Calculated properties

Calculations on CsCaMnBr$_5$ [No. 15] with r2SCAN+U+rVV10 yield an electron DOS effective mass of 1.1 m₀, an electron effective density of states (Nc) at room temperature of 3e+19 cm^-3, a gap to the next-higher conduction band in the same spin channel of 0.05 eV, an effective hole mass of 6.8 m₀, a hole density-of-states effective mass of 7.2 m₀ and an effective density of states for holes at room temperature of 4.8e+20 cm^-3. Calculations on CoMn2O5 [Pm] with r2SCAN+U yield a ρ$_{calc}$ of 5.18 g/cm³ and an energy relative to competing phases of 14 meV per atom. With r2SCAN, we obtain for LiEu$_2$(CN$_2$)Br$_3$ [No. 227] an EFG asymmetry (Br) of 0.11, an absolute value of eQV_zz/h at the bromine nucleus of 23.3 MHz and a Br NQR frequency ν$_{NQR}$ (highest line) of 11.7 MHz. Calculations on one bismuth and one rhodium atom with their lattice sites swapped in RhBi$_2$ [No. 14] (charge: 0) with r2SCAN yield a close anti-site pair energy of 4.39 eV. With r2SCAN, we obtain for CsRu$_2$As$_2$ [No. 139] an unscreened plasma energy ħω_pl of 3.0 eV, a root-mean-square Fermi velocity of 0.40 ×10⁶ m/s, a spin-summed density of states at the Fermi energy of 0.54 per eV per atom, an electron–phonon coupling constant λ of 0.32, a transport EPC parameter of 0.27 and a phonon energy ħω where cumulative λ$_{tr}$(ω) reaches λ$_{tr}$/2 of 15 meV. Calculations on RbI(100) (Fm-3m) with a LaCuO$_2$(01-12) (R-3m) overlayer with r2SCAN+rVV10 yield a work of separation of 0.334 J/m², a shortest distance across the interface of 2.85 angstrom and a dipole potential step across the interface of 0.450 eV. With r2SCAN, we obtain for CaRh2Ga2 [P4/mbm] an unscreened Drude plasma frequency ħω_p of 4.81 eV, a minimum unscreened plasma energy over polarizations of 3.99 eV, a lowest-energy plasmon of 14.45 eV, an α$_s$ (opaque sample) of 46 %, a daylight transmittance of a 10 nm film of 32 % and a width of the hyperbolic frequency range of 0.00 eV. With SCAN+rVV10, we obtain for dinickel silicide (Ni$_2$Si) [No. 225] (fixed Ir$_2$Si cell) a N(E) within ~0.2 eV of E$_F$ of 0.562 states/eV per atom, a mean Fermi velocity ⟨v$_F$⟩ of 5.117 10⁵ m/s, a spin polarization around the Fermi energy of 25.91 % and a largest atomic spin magnetic moment of 0.185 μB. Calculations on ScZr$_3$Sn [No. 2] with r2SCAN yield a bulk elastic modulus of 92 GPa. With r2SCAN+SOC, we obtain for Nb$_8$Pb [No. 139] a N(E) within ~0.2 eV of E$_F$ of 1.077 states/eV per atom. With r2SCAN, we obtain for ZrZnIn$_2$ [No. 123] a shortest Zn–In bond length of 3.04 angstrom and a shortest Zr–In bond length of 3.04 angstrom. As measured, MgB2 (P6/mmm) has a Debye temperature of 965 K (polycrystal, calorimetric). With r2SCANh, we obtain for AlB2-type MgB2 [P6/mmm] a Debye temperature T$_D$ of 1071 K. With r2SCAN+U, we obtain for Sr2NiO4 [Fd-3m] (remark: has imaginary modes) a phonon ω$_{min}$ (imaginary modes negative) of -54 cm^-1. Calculations on a (101)-oriented surface of Rh$_5$Si$_3$ [No. 55] with r2SCAN yield an E$_{surf}$ of 2.04 J/m². Calculations on Cs$_2$ThU$_3$O$_{12}$ [No. 166] with r2SCAN yield a mean Bader atomic volume of cesium of 42.5 Å3, a mean Bader atomic volume of thorium of 18.4 Å3, a mean Bader atomic volume of uranium of 14.3 Å3 and a mean Bader atomic volume of oxygen of 17.6 Å3. With r2SCAN+rVV10 with HSE06 band edges, we obtain for SiC(110) (F-43m) on BN(0001) (P6$_3$/mmc) a VBO (film − the substrate) of 0.316 eV and a CBO (film − the substrate) of -2.98 eV.